| compound | space group | theory | result |
|---|---|---|---|
| LiCa5Hg5Sn | Imm2 | GGA-PBEsol | conventional cell volume (24 atoms) 592.4 Å³; volume per atom 24.68 Å³ |
| TaNb6Ge | R-3m | r²SCAN | volume of the unit cell (hexagonal axes, Z = 3) 422.4 Å³; volume per atom 17.60 Å³ |
| C15H10ClN3O5 | P-1 | r2SCAN+rVV10 | unit cell volume (Z = 2) 684.8 Å³ |
| AlSbOF6 | C2/m | r²SCAN | unit cell volume (Z = 4) 468.4 Å³; volume per atom 13.01 Å³ |
| In2Te3 | Imm2 | optB88-vdW | cell volume (Z = 2) 369.0 Å³ |
| Sn5Si3 | Cm | PET-OMat-S (machine-learned potential) | cell volume 481.2 Å³; number of atoms in the cell 16 |
| TaBe2 | Fd-3m | GGA-PBEsol | volume of the unit cell 271.2 Å³; number of formula units Z 8; volume per atom 11.30 Å³ |
| GdLuO3 | Pnma | r²SCAN | unit cell volume 274.8 Å³; number of atoms in the cell 20 |